DFT results

Within HSE12s, cubic Rb2CsAs in Fm-3m is found to have an elastic stiffness coefficient c44 of 9.99 GPa, a ν_VRH of 0.312, a polycrystalline longitudinal sound velocity of 2.486 km s⁻¹, a polycrystalline transverse sound velocity of 1.299 km s⁻¹ and an elastic-constant Debye temperature TD of 127.0 K. hexagonal zirconium disilicide in P6_222 was studied in PET-OMat-S (machine-learned potential), where its elastic stiffness coefficient c44 equals 63.18 GPa, its ν_VRH equals 0.236, its polycrystalline longitudinal sound velocity equals 6.770 km s⁻¹, its polycrystalline transverse sound velocity equals 3.977 km s⁻¹ and its elastic-constant Debye temperature TD equals 512.7 K. As measured, ZrSi2 (Cmcm) has a Poisson's ratio of 0.22 and a Debye temperature of 678 K. Within r2SCAN, LuNiAs in P63/mmc is found to have an elastic stiffness coefficient c44 of 53.66 GPa, a ν_VRH of 0.306, a polycrystalline longitudinal sound velocity of 4.446 km s⁻¹, a polycrystalline transverse sound velocity of 2.352 km s⁻¹ and an elastic-constant Debye temperature TD of 303.6 K. rhombohedral magnesium metagermanate in R32 was studied in rigid-ion Morse (force field), where its elastic stiffness coefficient c44 equals 87.86 GPa, its ν_VRH equals 0.289, its polycrystalline longitudinal sound velocity equals 8.144 km s⁻¹, its polycrystalline transverse sound velocity equals 4.434 km s⁻¹ and its elastic-constant Debye temperature TD equals 688.3 K. Experimentally, MgGeO3 (ilmenite structure, R-3) has a longitudinal speed of sound of 7.97 km/s (polycrystal) and a transverse speed of sound of 4.21 km/s (polycrystal). Sr2Pb in Fm-3m was studied in LDA, where its elastic stiffness coefficient c44 equals 13.91 GPa, its ν_VRH equals 0.257, its polycrystalline longitudinal sound velocity equals 3.087 km s⁻¹, its polycrystalline transverse sound velocity equals 1.765 km s⁻¹ and its elastic-constant Debye temperature TD equals 170.0 K. trigonal Ga2Ir2ScSr in P-3m1 was studied in SevenNet-l3i5 (machine-learned potential), where its elastic stiffness coefficient c44 equals 21.57 GPa, its ν_VRH equals 0.355, its polycrystalline longitudinal sound velocity equals 3.543 km s⁻¹, its polycrystalline transverse sound velocity equals 1.681 km s⁻¹ and its elastic-constant Debye temperature TD equals 205.2 K. tetragonal Rh6ScHf3Y2 in I4mm was studied in PET-OMat-S (machine-learned potential), where its elastic stiffness coefficient c44 equals 42.48 GPa, its ν_VRH equals 0.349, its polycrystalline longitudinal sound velocity equals 4.368 km s⁻¹, its polycrystalline transverse sound velocity equals 2.101 km s⁻¹ and its elastic-constant Debye temperature TD equals 266.6 K. cubic InYLiCa in F-43m was studied in HSE12s+SOC, where its elastic stiffness coefficient c44 equals 39.39 GPa, its ν_VRH equals 0.201, its polycrystalline longitudinal sound velocity equals 4.532 km s⁻¹, its polycrystalline transverse sound velocity equals 2.774 km s⁻¹ and its elastic-constant Debye temperature TD equals 302.7 K. trigonal Gd3Te2Se in P-3m1 was studied in PET-OMat-S (machine-learned potential) (remark: not the ground state), where its elastic stiffness coefficient c44 equals 45.35 GPa, its ν_VRH equals 0.328, its polycrystalline longitudinal sound velocity equals 3.380 km s⁻¹, its polycrystalline transverse sound velocity equals 1.710 km s⁻¹ and its elastic-constant Debye temperature TD equals 186.1 K. Within PBEsol, cubic Fe4TiTa in F-43m is found to have an elastic stiffness coefficient c44 of 112.0 GPa, a largest on-site spin moment of 1.288 Bohr magnetons, a ν_VRH of 0.214, a polycrystalline longitudinal sound velocity of 5.114 km s⁻¹, a polycrystalline transverse sound velocity of 3.084 km s⁻¹ and an elastic-constant Debye temperature TD of 440.0 K. cubic Ga2Ir in Fm-3m was studied in r2SCAN, where its elastic stiffness coefficient c44 equals 32.37 GPa, its ν_VRH equals 0.417, its polycrystalline longitudinal sound velocity equals 4.189 km s⁻¹, its polycrystalline transverse sound velocity equals 1.578 km s⁻¹ and its elastic-constant Debye temperature TD equals 207.5 K. trigonal Rb2Sn2SbBi in P3m1 was studied in SevenNet-l3i5 (machine-learned potential), where its elastic stiffness coefficient c44 equals 5.56 GPa, its ν_VRH equals 0.292, its polycrystalline longitudinal sound velocity equals 1.983 km s⁻¹, its polycrystalline transverse sound velocity equals 1.074 km s⁻¹ and its elastic-constant Debye temperature TD equals 102.6 K. Within PET-OMat-S (machine-learned potential), tetragonal In3Lu2Ce in P4/mmm is found to have an elastic stiffness coefficient c44 of 44.22 GPa, a ν_VRH of 0.317, a polycrystalline longitudinal sound velocity of 3.007 km s⁻¹, a polycrystalline transverse sound velocity of 1.558 km s⁻¹ and an elastic-constant Debye temperature TD of 175.1 K. rhombohedral CsAsTe2 in R3m was studied in PET-MAD-S 1.6+D3(BJ) (machine-learned potential), where its elastic stiffness coefficient c44 equals 21.53 GPa, its ν_VRH equals 0.269, its polycrystalline longitudinal sound velocity equals 3.125 km s⁻¹, its polycrystalline transverse sound velocity equals 1.757 km s⁻¹ and its elastic-constant Debye temperature TD equals 178.1 K. In3Al2P2Sb3 in R3m was studied in LDA, where its elastic stiffness coefficient c44 equals 25.79 GPa, its ν_VRH equals 0.287, its empirically estimated Vickers hardness equals 4.347 GPa, its polycrystalline longitudinal sound velocity equals 4.432 km s⁻¹, its polycrystalline transverse sound velocity equals 2.421 km s⁻¹ and its elastic-constant Debye temperature TD equals 265.0 K. Within SevenNet-0 (machine-learned potential), tetragonal CoPt2Nb in P4/mmm is found to have an elastic stiffness coefficient c44 of 91.91 GPa, a ν_VRH of 0.374, a polycrystalline longitudinal sound velocity of 4.797 km s⁻¹, a polycrystalline transverse sound velocity of 2.150 km s⁻¹ and an elastic-constant Debye temperature TD of 292.6 K.